First-principles data

At the r²SCAN level, MgRhZn (space group Amm2) shows a lowest optical phonon at the zone centre (negative if imaginary) of 77.67 cm⁻¹.

According to MACE-MPA-0 (machine-learned potential), Ag₂PbGeCl₆ (space group #146) has a lowest optical phonon at the zone centre (negative if imaginary) of 29.93 cm⁻¹.

At the PBEsol level, CsK2ScP2O8 (space group P-3m1) shows a lowest optical phonon at the zone centre (negative if imaginary) of 53.40 cm⁻¹, a mean electronic relative permittivity of 3.066, a long-wavelength refractive index (mean over directions) of 1.751 and a birefringence (extraordinary less ordinary index) of -0.042.

According to PBEsol, TiIrGe (space group #187) (+0.75% uniaxial strain along [0001]) has a lowest optical phonon at the zone centre (negative if imaginary) of 107.0 cm⁻¹.

As measured, unstrained Ta2O5 (phase not stated) has an electronic permittivity of 4.84 (from refractive index squared) and a refractive index of 2.27 (at 488 nm). According to r²SCAN, Ta2O5 (space group C2/m) (+2% biaxial strain in the (100) plane) has a lowest optical phonon at the zone centre (negative if imaginary) of 108.5 cm⁻¹, a mean electronic relative permittivity of 3.498 and a long-wavelength refractive index (mean over directions) of 1.870.

According to PBEsol, Li₂GaScO₄ (space group #10) has a lowest optical phonon at the zone centre (negative if imaginary) of 126.3 cm⁻¹, a mean electronic relative permittivity of 4.051 and a long-wavelength refractive index (mean over directions) of 2.013.

According to SevenNet-0 (machine-learned potential), Z-phase NbCrN (+4.5% shear strain between [100] and [001]) has a lowest optical phonon at the zone centre (negative if imaginary) of 81.94 cm⁻¹.

At the PBEsol level, Lu₂Te₃ (space group #11) shows a lowest optical phonon at the zone centre (negative if imaginary) of 37.66 cm⁻¹.

At the PBEsol level, LuMgNO (space group #123) (+3% biaxial strain in the (110) plane) shows a lowest optical phonon at the zone centre (negative if imaginary) of 33.00 cm⁻¹.

According to PBEsol, Cu₂CdSnSSe₃ (space group #8) has a lowest optical phonon at the zone centre (negative if imaginary) of 47.94 cm⁻¹.

According to HSE06, NbGa₃ (space group #139) (+0.8% uniaxial strain along [001]) has a lowest optical phonon at the zone centre (negative if imaginary) of 92.48 cm⁻¹.

At the r²SCAN level, Hf₂AlC MAX phase (on the lattice of Hf2GaC) shows a lowest optical phonon at the zone centre (negative if imaginary) of 58.87 cm⁻¹.

At the PET-OMat-S (machine-learned potential) level, zinc-blende HgSe (space group #216) (+1% biaxial strain in the (110) plane) shows a lowest optical phonon at the zone centre (negative if imaginary) of 108.1 cm⁻¹.

According to PET-MAD-S 1.6 (machine-learned potential), rock-salt TiC (space group Fm-3m) (+1% uniaxial strain along [111]) has a lowest optical phonon at the zone centre (negative if imaginary) of 461.7 cm⁻¹.

According to SevenNet-0 (machine-learned potential), Ti₄ZnInN₂ (space group #187) has a lowest optical phonon at the zone centre (negative if imaginary) of 63.50 cm⁻¹.

At the PBEsol level, CaIr₂As₂ (space group #139) (on the lattice of SrIr2As2) shows a lowest optical phonon at the zone centre (negative if imaginary) of 77.00 cm⁻¹.